Computed values

| Crystal | Space group | Method | Result |
|---|---|---|---|
| Zr2CrNiIr2Al2 | P-4m2 | r2SCAN+SOC | magnetic anisotropy constant 2.39 MJ/m³; magnetic anisotropy energy 0.93 meV per magnetic atom; spin magnetisation 0.19 T |
| Fr2LiMn3F12 | R-3 | r2SCAN+SOC | magnetic anisotropy constant -0.75 MJ/m³; magnetic anisotropy energy -0.44 meV per magnetic atom; spin magnetisation 0.50 T |
| Fe2WAl | P4/mmm | r2SCAN+SOC | magnetic anisotropy constant 5.74 MJ/m³; magnetic anisotropy energy 0.93 meV per magnetic atom |
| Cs2RuBr5Cl | I4mm | r2SCAN+SOC | magnetic anisotropy constant -4.02 MJ/m³; magnetic anisotropy energy -7.3 meV per magnetic atom |
| PbTcCl6 | C2/m | r2SCAN+SOC | magnetic anisotropy constant 0.065 MJ/m³; magnetic anisotropy energy 0.092 meV per magnetic atom |
| WMo3Fe8 | P3m1 | r2SCAN+SOC | magnetic anisotropy constant -0.87 MJ/m³; magnetic anisotropy energy -0.11 meV per magnetic atom; spin magnetisation 1.59 T |
| Zr2FeGa3 | P6_3/mmc | r2SCAN+SOC | magnetic anisotropy constant -1.03 MJ/m³; magnetic anisotropy energy -0.64 meV per magnetic atom |
| CrCo2Ru | P4/mmm | r2SCAN+SOC | magnetic anisotropy constant -2.38 MJ/m³; magnetic anisotropy energy -0.24 meV per magnetic atom; spin magnetisation 0.37 T |
| Mn3(P2O7)2 | P-1 | r2SCAN+SOC | magnetic anisotropy constant 0.52 MJ/m³; magnetic anisotropy energy 0.30 meV per magnetic atom; magnetic anisotropy field 2.4 T; magnetic hardness parameter 1.47; bound on the energy product 61 kJ/m³; spin magnetisation 0.55 T |
| Mn2Pd2PtAu2 | C2/m | r2SCAN+SOC | magnetic anisotropy constant 1.51 MJ/m³; magnetic anisotropy energy 0.52 meV per magnetic atom |
| Ba2MgRhO6 | Fm-3m | r2SCAN+SOC | magnetic anisotropy constant 0.52 MJ/m³; magnetic anisotropy energy 0.42 meV per magnetic atom |
| FeNi2Pt9 | P4/mmm | r2SCAN+SOC | magnetic anisotropy constant -1.37 MJ/m³; magnetic anisotropy energy -0.49 meV per magnetic atom; spin magnetisation 0.56 T |
| TiMnGa5 | P4/mmm | r2SCAN+SOC | magnetic anisotropy constant -0.28 MJ/m³; magnetic anisotropy energy -0.19 meV per magnetic atom |
| Hf6MnTe2 | P-62m | r2SCAN+SOC | magnetic anisotropy constant -2.45 MJ/m³; magnetic anisotropy energy -2.8 meV per magnetic atom; spin magnetisation 0.12 T |
| Mn2(HPO3)F2 | Pnma | r2SCAN+SOC | magnetic anisotropy constant 0.14 MJ/m³; magnetic anisotropy energy 0.046 meV per magnetic atom |
| SrY2MnN4 | Cmcm | r2SCAN+SOC | magnetic anisotropy constant 0.14 MJ/m³; magnetic anisotropy energy 0.10 meV per magnetic atom |
| Mn(OH)Br | C2/m | r2SCAN+SOC | magnetic anisotropy constant 0.058 MJ/m³; magnetic anisotropy energy 0.022 meV per magnetic atom |
| FePt7Cu4 | C2/m | r2SCAN+SOC | magnetic anisotropy constant 1.89 MJ/m³; magnetic anisotropy energy 2.0 meV per magnetic atom; magnetic anisotropy field 14 T; magnetic hardness parameter 4.60; bound on the energy product 22 kJ/m³; spin magnetisation 0.34 T |
| NbCo3 | P6_3/mmc | r2SCAN+SOC | magnetic anisotropy constant 0.85 MJ/m³; magnetic anisotropy energy 0.086 meV per magnetic atom |
| V2CoGa | P4/mmm | r2SCAN+SOC | magnetic anisotropy constant 0.13 MJ/m³ |
| MgCoCrS4 | Imma | r2SCAN+SOC | magnetic anisotropy constant 0.067 MJ/m³; magnetic anisotropy energy 0.052 meV per magnetic atom |
| MnPd3Au2 | Cmmm | r2SCAN+SOC | magnetic anisotropy constant 0.67 MJ/m³; magnetic anisotropy energy 0.40 meV per magnetic atom; magnetic anisotropy field 2.8 T; magnetic hardness parameter 1.54; bound on the energy product 71 kJ/m³; spin magnetisation 0.60 T |
| CrPd6Cu | P4/mmm | r2SCAN+SOC | magnetic anisotropy constant -0.46 MJ/m³; magnetic anisotropy energy -0.33 meV per magnetic atom |
| CaCo4O8 | C2/m | r2SCAN+SOC | magnetic anisotropy constant 0.029 MJ/m³; magnetic anisotropy energy 0.011 meV per magnetic atom |